Calculated properties

1. Cu2 In1 O4 (R-3m), double counting: following, bands: r2scan, kelvin: 600: r2SCAN+DMFT at 600 K, paramagnetic, with an assumed rate for phonons (remark: with mostly assumed scattering) resistivity at 600 K by DMFT 300 μΩ cm
2. C1 Ca1 Mn1 (P4<sub>2</sub>/nnm), double counting: fixed, bands: r2scan, kelvin: 600: r2SCAN+DMFT at 600 K with a fixed double counting, paramagnetic, with an assumed rate for phonons resistivity at 600 K by DMFT 265 μΩ cm, Seebeck coefficient at 600 K by DMFT -3.9 μV/K
3. cobalt monotelluride (CoTe) (P4/nmm), double counting: fixed, bands: r2scan, kelvin: 600: r2SCAN+DMFT at 600 K with a fixed double counting, paramagnetic, with an assumed rate for phonons (remark: with mostly assumed scattering) resistivity at 600 K by DMFT 73 μΩ cm